First-principles data

LaPtSnSi (P2_1/m, No. 11) / r²SCAN / mean Bader basin volume (La): 22.6 Å³ / mean Bader basin volume (Pt): 24.6 Å³ / mean Bader basin volume (Sn): 30.2 Å³ / mean Bader basin volume (Si): 12.9 Å³
CsPaI6 (R-3m, No. 166) / r2SCAN+rVV10 / mean Bader basin volume (Cs): 42.3 Å³ / mean Bader basin volume (Pa): 20.7 Å³ / mean Bader basin volume (I): 52.4 Å³
Hf3Fe2Co (P4/mmm, No. 123) / r²SCAN / mean Bader basin volume (Hf): 14.0 Å³ / mean Bader basin volume (Fe): 17.1 Å³ / mean Bader basin volume (Co): 17.4 Å³
LaYSe2 (R-3m, No. 166) / r2SCAN+rVV10 / mean Bader basin volume (La): 23.7 Å³ / mean Bader basin volume (Y): 16.0 Å³ / mean Bader basin volume (Se): 31.7 Å³
Cs4CeY3Se8 (R-3m, No. 166) / r2SCAN+rVV10 / mean Bader basin volume (Cs): 37.3 Å³ / mean Bader basin volume (Ce): 21.2 Å³ / mean Bader basin volume (Y): 15.6 Å³ / mean Bader basin volume (Se): 38.3 Å³
Ba3LaTa3O12 (R3m, No. 160) / r²SCAN / mean Bader basin volume (Ba): 20.8 Å³ / mean Bader basin volume (La): 19.6 Å³ / mean Bader basin volume (Ta): 9.1 Å³ / mean Bader basin volume (O): 12.9 Å³
Y2Au3Al4Si2 (Cmmm, No. 65) / r²SCAN / mean Bader basin volume (Y): 16.0 Å³ / mean Bader basin volume (Au): 34.8 Å³ / mean Bader basin volume (Al): 7.7 Å³ / mean Bader basin volume (Si): 20.9 Å³
YPd2In2 (P2_1/m, No. 11) / r²SCAN / mean Bader basin volume (Y): 16.1 Å³ / mean Bader basin volume (Pd): 22.7 Å³ / mean Bader basin volume (In): 22.5 Å³